Q: What does PET-OMat-S (machine-learned potential) give for InGa3Al2N6 (P-4m2, No. 115)?
A: The unit cell volume is 144.2 Å³ and the number of formula units Z is 1.

Task: estimate the BEEF-vdW result for DyAs (Fm-3m).
Answer: unit cell volume (Z = 4) 198.5 Å³

Task: estimate the r2SCAN result for CoRhNi4Si6 (I4/mmm, No. 139).
Answer: volume of the conventional unit cell (24 atoms) 269.0 Å³ and volume per atom 11.21 Å³

Task: estimate the r2SCAN result for V4Ni5 (I4/mmm).
Answer: volume of the unit cell (Z = 2) 208.1 Å³

Q: What does LDA give for stannite Cu2HgSiTe4?
A: The unit cell volume (16 atoms) is 428.2 Å³.

Q: What does r2SCAN give for Zr5TaSi4 (P4/m, No. 83)?
A: The cell volume is 181.7 Å³ and the number of formula units Z is 1.

Task: estimate the r2SCAN result for HfZrW4 (F-43m, No. 216).
Answer: volume of the conventional unit cell 440.6 Å³ and number of atoms in the cell 24

Task: estimate the r2SCAN+D3(BJ) result for CuBiSeTe (R-3m).
Answer: unit cell volume (hexagonal axes) 637.2 Å³, number of formula units Z 6 and volume per atom 26.55 Å³

Task: estimate the revPBE result for fcc Ti.
Answer: cell volume V (4 atoms) 71.11 Å³ and volume per atom 17.78 Å³

Q: What does r2SCAN give for BaLuCuSe3 (Cmcm, No. 63)?
A: The volume of the unit cell is 606.7 Å³ and the number of atoms in the cell is 24.

Q: What does MACE-MPA-0 (machine-learned potential) give for AlVO4 (C2/m, No. 12)?
A: The volume of the conventional unit cell is 268.5 Å³, the number of formula units Z is 4 and the volume per atom is 11.19 Å³.

Q: What does vdW-DF give for CsK2RbI2Br2 (I-4m2, No. 119)?
A: The conventional cell volume is 744.6 Å³ and the number of formula units Z is 2.

Q: What does SevenNet-l3i5 (machine-learned potential) give for Be2HgZnTe4 (Cm, No. 8)?
A: The conventional cell volume is 447.5 Å³, the number of formula units Z is 2 and the volume per atom is 27.97 Å³.

Task: estimate the r2SCAN result for Mg2Pd2Sn (R-3m, No. 166).
Answer: volume of the unit cell (hexagonal axes) 260.1 Å³ and number of formula units Z 3

Q: What does r2SCAN+U give for AgCrNpO6 (P-31c, No. 163)?
A: The conventional cell volume (18 atoms) is 223.4 Å³.

Q: What does r2SCAN give for SrHgSn (P6_3mc, No. 186)?
A: The unit-cell volume (6 atoms) is 175.8 Å³.

Task: estimate the r2SCAN+rVV10+SOC result for CoGe (Pnma, No. 62).
Answer: cell volume V 101.6 Å³ and number of formula units Z 4

Q: What does PET-MAD-S 1.6 (machine-learned potential) give for TlBi (Pm-3m, No. 221)?
A: The volume of the unit cell is 61.71 Å³ and the number of atoms in the cell is 2.

Q: What does SevenNet-0 (machine-learned potential) give for BaNbMnSb2 (I-4m2)?
A: The cell volume (Z = 2) is 273.0 Å³ and the volume per atom is 27.30 Å³.

Q: What does PBEsol give for Pd2NiSiGe2 (P-4m2, No. 115)?
A: The conventional cell volume (6 atoms) is 86.72 Å³ and the volume per atom is 14.45 Å³.

Q: What does LDA give for α-GeS?
A: The cell volume V is 152.2 Å³ and the number of formula units Z is 4.

Task: estimate the r2SCAN result for CoMn3MoN5 (Cmc21).
Answer: volume of the unit cell (40 atoms) 384.0 Å³

Task: estimate the GFN1-xTB (tight binding) result for SiSn (Pmma).
Answer: volume of the conventional unit cell 107.6 Å³ and number of atoms in the cell 4

Q: What does r2SCAN give for Nb3V3Pt2 (Pmm2, No. 25)?
A: The volume of the unit cell is 126.3 Å³, the number of atoms in the cell is 8 and the volume per atom is 15.79 Å³.